Computed values

Task: estimate the r2SCAN result for Zn₃Pt₁₂Fe (No. 123).
Answer: net magnetic moment 0.00 μB per formula unit

Q: What does r2SCAN+rVV10 give for Ti8Sn (Cmcm)?
A: The net magnetic moment is 0.00 μB per formula unit.

Q: What does r2SCAN give for Ga₂Co₂Cr₃ (No. 160)?
A: The net magnetic moment is 0.00 μB per formula unit.

Q: What does r2SCAN give for Tl₂FeBa₂O₆ (No. 139) (remark: another spin order may be lower)?
A: The net magnetic moment is 4.00 μB per formula unit.

Task: estimate the r2SCAN+rVV10 result for InNdBaO₄ (No. 14) (remark: 4f moments left out).
Answer: net magnetic moment 0.00 μB per formula unit

Task: estimate the r2SCAN result for IrBa₄O₇ (No. 5).
Answer: net magnetic moment 0.00 μB per formula unit

Q: What does r2SCAN give for LaY2S4 (Cmcm)?
A: The net magnetic moment is 0.00 μB per formula unit.

Task: estimate the r2SCAN result for MoW (No. 227).
Answer: net magnetic moment 0.00 μB per formula unit

Q: What does r2SCAN+rVV10 give for DyNd₆Se₈ (No. 225) (remark: 4f moments left out)?
A: The net magnetic moment is 0.00 μB per formula unit.

Task: estimate the r2SCAN+rVV10 result for Li₄RbBr₅ (No. 82).
Answer: net magnetic moment 0.00 μB per formula unit

Q: What does r2SCAN give for MnMoNbZr₃Ge₃ (No. 44)?
A: The net magnetic moment is 0.08 μB per formula unit.

Q: What does r2SCAN give for Bi₂EuO₄I (No. 123)?
A: The net magnetic moment is 0.00 μB per formula unit.